{"formula": "tetragonal Hf3RuPd2", "sg": "P4/mmm", "xc": "r2SCAN", "electronic density of states at the Fermi level N(EF) [per eV per atom]": 0.56}